DFT results

La6P3As2Bi (C2/m, monoclinic) was studied in DFT (r2SCAN), where its unit cell volume (Z = 2) equals 717.4 Å³ and its volume per atom equals 29.89 Å³.
Within DFT (r2SCAN), Sr2B2SiO7 (P-42_1m, tetragonal) is found to have a unit cell volume of 268.3 Å³, a number of formula units Z of 2 and a volume per atom of 11.18 Å³.
fluorite TbO2 (Fm-3m, cubic) was studied in MACE-MPA-0 (a learned potential that was trained on PBE), at its own relaxed structure and not DFT's (remark: in space group I4/mmm), where its unit cell volume (Z = 4) equals 166.1 Å³.
Within r²SCAN+rVV10, CaGeI4 (C2/m, monoclinic) is found to have a volume of the unit cell of 454.9 Å³ and a number of formula units Z of 2.
Within r²SCAN+rVV10, mercury oxide (HgO) (P6_3/mmc, hexagonal) is found to have a unit-cell volume of 57.44 Å³ and a number of formula units Z of 2.
Within hybrid DFT (HSE06), LiGaSe2 (I-42d) is found to have a volume of the conventional unit cell of 374.1 Å³ and a number of formula units Z of 4.
Within DFT (PBE), Ge4SSe3 (P4/mmm, tetragonal) is found to have a unit cell volume of 176.9 Å³ and a number of formula units Z of 1.
barium calcium hafnium oxide (BaCaHf2O6) (P4mm, tetragonal) was studied in vdW-DF-cx, where its cell volume V (10 atoms) equals 141.5 Å³.